DFT results

At the DFT (r2SCAN) level, Au3Zn [I4/mmm] shows an E<sub>hull</sub> of 15 meV/atom, a cohesive energy per atom of 3.07 eV atom⁻¹, a Fermi-level density of states of 0.22 per eV per atom, an unrenormalized Sommerfeld coefficient γ<sub>0</sub> of 2.04 mJ/(mol K²), a ρ of 16.37 g/cm3 and a heat of formation with spin-orbit effects included of -0.143 eV atom⁻¹.

At the PBEsol+DMFT level, the (110) ZnCo<sub>4</sub> surface [I4/m] (11.8 Å thick) shows a Sommerfeld coefficient of 117.85 mJ/(mol K²).